Calculated properties

[PBEsol+DMFT] cubic vanadium nitride (VN): Sommerfeld coefficient γ = 5.936 mJ/(mol K²); vs experiment: Sommerfeld coefficient = 8.6 mJ/(mol K²) (B1, low-temperature specific heat)
[r²SCAN] YMgO(BO3) [Pnma]: heat capacity at 50 K and constant volume = 15.4 J/(mol K), heat capacity at 100 K and constant volume = 46.9 J/(mol K), heat capacity at 200 K and constant volume = 92.4 J/(mol K), heat capacity at 298 K and constant volume = 118.3 J/(mol K), heat capacity at 600 K and constant volume = 152.6 J/(mol K), heat capacity at 1000 K and constant volume = 165.9 J/(mol K)
[r2SCAN+rVV10] TeSe [Pmmn]: ΔE_hull = 131 meV atom⁻¹, cohesive energy = 2.49 eV/atom, D(EF) = 0.15 per eV per atom, γ_band = 0.70 mJ/(mol K²), volumetric mass density = 5.07 g/cc, formation enthalpy with spin-orbit coupling = 0.109 eV/atom
[r²SCAN] Ga3AgMg [P2_1/m, #11]: ΔE_hull = 53 meV atom⁻¹, cohesive energy = 2.67 eV/atom, D(EF) = 0.26 per eV per atom, γ_band = 3.05 mJ/(mol K²), volumetric mass density = 6.29 g/cc
[r²SCAN] Co8MnTi2Hf [R3m, #160]: ΔE_hull = 41 meV atom⁻¹, cohesive energy = 4.97 eV/atom, D(EF) = 0.79 per eV per atom, γ_band = 22.2 mJ/(mol K²), volumetric mass density = 8.76 g/cc, formation enthalpy with spin-orbit coupling = -0.246 eV/atom
[PBEsol+DMFT] V2Ti2CN3 [Cmmm, #65], uniaxial [001] strain of +3.6%: Sommerfeld coefficient γ = 12.824 mJ/(mol K²)
[r2SCAN+rVV10] RbEuI3 [Cmcm]: heat capacity at 50 K and constant volume = 90.5 J/(mol K), heat capacity at 100 K and constant volume = 114.0 J/(mol K), heat capacity at 200 K and constant volume = 122.0 J/(mol K), heat capacity at 298 K and constant volume = 123.5 J/(mol K), heat capacity at 600 K and constant volume = 124.5 J/(mol K), heat capacity at 1000 K and constant volume = 124.5 J/(mol K)
[PBEsol+DMFT] Al2Ti6C [Fm-3m, #225]: Sommerfeld coefficient γ = 69.048 mJ/(mol K²)
[r2SCAN+rVV10] copper gallium telluride (CuGaTe2) [P3m1, #156]: ΔE_hull = 76 meV atom⁻¹, cohesive energy = 3.29 eV/atom, D(EF) = 0.18 per eV per atom, γ_band = 1.68 mJ/(mol K²), volumetric mass density = 5.95 g/cc, formation enthalpy with spin-orbit coupling = -0.237 eV/atom; vs experiment: CuGaTe2 (I-42d): cohesive energy = 3.239 eV per atom (heat of atomization), formation enthalpy = -168.2 kJ/mol, or -0.4358 eV/atom; CuGaTe2 (chalcopyrite, I-42d): density = 5.95 g/cm³ (298 K)
[PBEsol+DMFT] VZrS2Se2 [P-6m2, #187], cell parameters taken from MoVS2Se2: Sommerfeld coefficient γ = 15.372 mJ/(mol K²)
[r²SCAN] Al3AgLa2 [Fmmm, #69]: ΔE_hull = 42 meV atom⁻¹, cohesive energy = 4.03 eV/atom, D(EF) = 0.76 per eV per atom, γ_band = 10.74 mJ/(mol K²), volumetric mass density = 5.14 g/cc
[r2SCAN, quasi-harmonic to first order, at constant pressure, with the electrons' part, if any] Th2S3-type Ti2O3 [Pnma]: r2SCAN isobaric heat capacity at room temperature = 91.0 J/(mol K); vs experiment: Ti2O3 (corundum structure, R-3c): heat capacity = 97.4 J/(mol K) (300 K)
[PBEsol+DMFT] CdNi7 [Fm-3m, #225]: Sommerfeld coefficient γ = 122.56 mJ/(mol K²)
[r²SCAN] IrMgY2O6 [P2_1/c, #14]: heat capacity at 50 K and constant volume = 26 J/(mol K), heat capacity at 100 K and constant volume = 75 J/(mol K), heat capacity at 200 K and constant volume = 152 J/(mol K), heat capacity at 298 K and constant volume = 193 J/(mol K), heat capacity at 600 K and constant volume = 232 J/(mol K), heat capacity at 1000 K and constant volume = 243 J/(mol K)
[r2SCAN+rVV10] Ac2NI2Cl [Ibam, #72]: heat capacity at 50 K and constant volume = 69.0 J/(mol K), heat capacity at 100 K and constant volume = 105.0 J/(mol K), heat capacity at 200 K and constant volume = 130.2 J/(mol K), heat capacity at 298 K and constant volume = 139.8 J/(mol K), heat capacity at 600 K and constant volume = 147.0 J/(mol K), heat capacity at 1000 K and constant volume = 148.8 J/(mol K)
[r2SCAN+rVV10] BiAuSe [P3m1]: ΔE_hull = 93 meV atom⁻¹, cohesive energy = 3.17 eV/atom, D(EF) = 0.28 per eV per atom, γ_band = 1.98 mJ/(mol K²), volumetric mass density = 11.14 g/cc, formation enthalpy with spin-orbit coupling = -0.112 eV/atom
[PET-OMat, harmonic, at constant volume, on a structure that the potential relaxed and DFT didn't] HfY2Si [Pbcm, #57]: harmonic vibrational heat capacity at T = 298 K using a machine-learning force field (MLFF) = 95.2 J/(mol K)
[PBEsol+DMFT] FeMnTa8P2 [P4/m, #83], (2+2) SL: Sommerfeld coefficient γ = 37.86 mJ/(mol K²)
[r²SCAN] PdCu4Zn4 [I4/mmm]: ΔE_hull = 35 meV atom⁻¹, cohesive energy = 3.02 eV/atom, D(EF) = 0.29 per eV per atom, γ_band = 6.21 mJ/(mol K²), volumetric mass density = 9.00 g/cc
[r²SCAN] Pa3CrBa4O12 [Im-3m, #229]: ΔE_hull = 133 meV atom⁻¹, cohesive energy = 6.56 eV/atom, D(EF) = 0.64 per eV per atom, γ_band = 30.2 mJ/(mol K²), volumetric mass density = 7.51 g/cc, formation enthalpy with spin-orbit coupling = -3.330 eV/atom
[r²SCAN] CuInO5P [Pnma, #62]: heat capacity at 50 K and constant volume = 24.0 J/(mol K), heat capacity at 100 K and constant volume = 60.0 J/(mol K), heat capacity at 200 K and constant volume = 109.6 J/(mol K), heat capacity at 298 K and constant volume = 139.2 J/(mol K), heat capacity at 600 K and constant volume = 176.8 J/(mol K), heat capacity at 1000 K and constant volume = 190.4 J/(mol K)
[PBEsol+DMFT] RhCaP [P2_13, #198]: Sommerfeld coefficient γ = 1.587 mJ/(mol K²)
[PBEsol+DMFT] NiHf3O [Cmcm, #63]: Sommerfeld coefficient γ = 9.130 mJ/(mol K²)
[r²SCAN] Al2Ni3Sc [P6/mmm, #191]: ΔE_hull = 76 meV atom⁻¹, cohesive energy = 4.76 eV/atom, D(EF) = 0.45 per eV per atom, γ_band = 6.30 mJ/(mol K²), volumetric mass density = 5.51 g/cc